DFT results

| Crystal | Symmetry | Case | Method | Remark | Result |
|---|---|---|---|---|---|
| trigonal YbCd₂Sb₂ | P-3m1, #164 | - | r2SCAN + SOC | The undoped crystal's own electrons and holes change the coefficient by 10 μV/K or more up to 10²¹ per cm³ at 300 K, up to 10²¹ at 600 K and up to 10²¹ at 900 K, and the second set's often at heavier doping and lower temperature too. Those values, of which some even have their sign reversed, hang on the overlap, and on giving electrons and holes the same relaxation time. r2SCAN can close a real gap | undoped conductivity σ divided by scattering time τ at 300 K 49 ×10¹⁸ per Ω m s; undoped conductivity σ divided by scattering time τ at 600 K 80 ×10¹⁸ per Ω m s; undoped conductivity σ divided by scattering time τ at 900 K 110 ×10¹⁸ per Ω m s |
| LaCuHf2N4 | Cmcm | - | r2SCAN | - | root-mean-square displacement of La along one axis at 0 K 0.032 Å; root-mean-square displacement of Cu along one axis at 0 K 0.040 Å; root-mean-square displacement of Hf along one axis at 0 K 0.029 Å; root-mean-square displacement of N along one axis at 0 K 0.054 Å |
| rhombohedral PtPd₃Cu₃ | R-3, #148 | (10-11) facet, 11.0 Å thick film | PBEsol | - | surface energy per unit area 2.0 J/m^2 |
| Ni(N2H5)2(SO4)2 | P-1 | - | r2SCAN+U+rVV10 | - | shear modulus 20.6 GPa; elastic modulus (E) 54.7 GPa; Poisson coefficient 0.33; crystal density 2.54 g cm⁻³; incompressibility K 49.4 GPa; A^U 3.2 |
| monoclinic La₆Al₁₁TaO₂₈ | C2, #5 | - | r2SCAN | - | crystal density 5.10 g cm⁻³; decomposition energy ΔE_d (compound minus competing phases) 35 meV per atom; E_coh per atom 6.74 eV per atom |
| HfPd4Al5 | P4/mmm | - | r2SCAN | - | density of states at the Fermi level 0.35 per eV per atom |
| MgYScPt2 | I-4m2 | +0.5% biaxial strain in the (001) plane | HSE06 | - | minimum optical phonon frequency ω_min at the Γ point (imaginary modes negative) 58.08 cm^-1 |
| rhombohedral K₄NaCe₃S₈ | R-3m, #166 | - | r2SCAN+rVV10 | - | atomic volume 27 Å^3/atom |